{"formula": "HgAuBr4", "sg": "C2/c", "xc": "r2SCAN+rVV10", "computed least direct gap [eV]": 0.67, "computed band gap with spin-orbit coupling [eV]": 0.50}
{"formula": "Au2CuAs", "sg": "P4/mmm", "xc": "DFT-HSE06", "remark": "doubtful: it includes the strain energy of another functional's geometry", "formation energy [eV per atom]": 0.1}
{"formula": "interface of Ga0.4375In0.5625As with Al0.5Ga0.5As0.125Sb0.875 on InP(001)", "xc": "HSE06+SOC", "electron barrier from the first layer into the second [eV]": 0.961, "hole barrier from the first layer into the second [eV]": -0.544, "computed first layer's gap [eV]": 0.601, "computed second layer's gap [eV]": 1.02}
{"formula": "Bi4(P2Se6)3", "sg": "P21/c", "xc": "r2SCAN+rVV10 shifted to the HSE06 gap", "computed onset above band gap [eV]": 0.26, "onset of direct absorption at 10 per μm [eV]": 2.56, "direct absorption at 589 nm [per μm]": 0.51, "efficiency of an ideal solar cell 0.5 μm thick by direct absorption [%]": 17.8}
{"formula": "C7Si5", "sg": "Pm", "xc": "GFN1-xTB (tight binding)", "lowest optical phonon at the zone centre (negative if imaginary) [cm⁻¹]": 148.4}
{"formula": "LaHo3S6", "sg": "P21/m", "xc": "DFT-r2SCAN", "strongest infrared line [cm-1]": 183, "strongest infrared line's intensity [km/mol]": 1384, "total infrared intensity [km/mol]": 5000, "highest polar longitudinal frequency [cm-1]": 347}
{"formula": "Pb3SSeTe", "sg": "Imm2", "xc": "r2SCAN+rVV10+SOC", "remark": "doubtful: it includes the strain energy of another functional's geometry", "formation energy [eV per atom]": -0.5}
{"formula": "Na2NiSiO4", "sg": "P2/m", "xc": "DFT-r2SCAN", "formation energy [eV per atom]": -2.1}
{"formula": "Ti2Si2O7", "sg": "C2/m", "case": "ε_[010] = +0.75%, uniaxial", "xc": "DFT-r2SCAN", "remark": "doubtful: it relaxed to a cell whose proportions differ from the given one's by over 8%", "net magnetic moment [μB per atom]": 0.2}
{"formula": "AlRuO3", "sg": "Pc", "xc": "DFT-r2SCAN", "formation energy [eV per atom]": -2.1}
{"formula": "hexagonal CuAlO2 (10-10) with a TiSi2 (001) (Cmcm) overlayer", "xc": "r2SCAN+rVV10", "shortest distance across [Å]": 1.76, "interface dipole [eV]": 0.93}
{"formula": "FeScF6", "sg": "Fm-3m", "xc": "r2SCAN+U", "density [g/cm³]": 2.90}
{"formula": "Ag3Bi3SnS8", "sg": "R-3m", "xc": "DFT-r2SCAN", "volume [Å³ per atom]": 23}
{"formula": "HfTi4Te8", "sg": "C2", "xc": "r2SCAN+rVV10", "states at the Fermi level [per eV per atom]": 0.49}
{"formula": "PtAlSi", "sg": "Cmce", "case": "H_i center", "xc": "DFT-r2SCAN", "binding energy of one added H atom [eV]": -0.34, "volume that one added H atom takes up [Å³]": 4.8, "change of the cell's net moment with one H atom added [μB]": 0.00}
{"formula": "B2 TiFe", "xc": "DFT-r2SCAN", "bulk modulus [GPa]": 207}